Hf3AuC2 in P63/mmc / DFT (r2SCAN) / EFG tensor eigenvalue Vzz for C: 0.27 ×10²¹ V/m² / EFG asymmetry (C): 0.00
Sc4Mo2In3C3 in C2/c / DFT (r2SCAN) / EFG tensor eigenvalue Vzz for Mo: 7.88 ×10²¹ V/m² / EFG asymmetry (Mo): 0.55 / size of the Mo NMR quadrupolar coupling CQ: 4.19 MHz / highest ν_NQR(Mo): 1.19 MHz
BaSrCa2Zn in P4/mmm / DFT (r2SCAN) / EFG tensor eigenvalue Vzz for Sr: -7.84 ×10²¹ V/m² / EFG asymmetry (Sr): 0.00 / size of the Sr NMR quadrupolar coupling CQ: 57.8 MHz / highest ν_NQR(Sr): 9.64 MHz / EFG tensor eigenvalue Vzz for Ca: -3.65 ×10²¹ V/m²
CuTiSn2S5 in Cmc21 / r2SCAN+rVV10 / EFG tensor eigenvalue Vzz for Cu: -4.02 ×10²¹ V/m² / EFG asymmetry (Cu): 0.83 / size of the Cu NMR quadrupolar coupling CQ: 21.4 MHz / highest ν_NQR(Cu): 11.8 MHz / EFG tensor eigenvalue Vzz for Ti: 1.85 ×10²¹ V/m² / EFG asymmetry (Ti): 0.83
calcium orthotellurate in R-3 / DFT (r2SCAN) / EFG tensor eigenvalue Vzz for Te: -1.31 ×10²¹ V/m² / EFG asymmetry (Te): 0.00 / EFG tensor eigenvalue Vzz for O: 9.98 ×10²¹ V/m² / EFG asymmetry (O): 0.18 / size of the O NMR quadrupolar coupling CQ: 6.18 MHz / highest ν_NQR(O): 1.84 MHz
CsYCr2O8 in P-3m1 / DFT (r2SCAN) / EFG tensor eigenvalue Vzz for Cr: -0.41 ×10²¹ V/m² / EFG asymmetry (Cr): 0.00 / size of the Cr NMR quadrupolar coupling CQ: 1.49 MHz / highest ν_NQR(Cr): 0.747 MHz
FrPb2Cl5 in I4/mcm / r2SCAN+rVV10 / EFG tensor eigenvalue Vzz for Fr: -0.81 ×10²¹ V/m² / EFG asymmetry (Fr): 0.00 / EFG tensor eigenvalue Vzz for Pb: 14.5 ×10²¹ V/m² / EFG asymmetry (Pb): 0.92
NaBaYWO6 in F-43m / DFT (r2SCAN) / EFG tensor eigenvalue Vzz for Na: 0.00 ×10²¹ V/m² / EFG tensor eigenvalue Vzz for Ba: 0.00 ×10²¹ V/m² / EFG tensor eigenvalue Vzz for Y: 0.00 ×10²¹ V/m² / EFG tensor eigenvalue Vzz for W: 0.00 ×10²¹ V/m² / EFG tensor eigenvalue Vzz for O: -0.85 ×10²¹ V/m² / EFG asymmetry (O): 0.33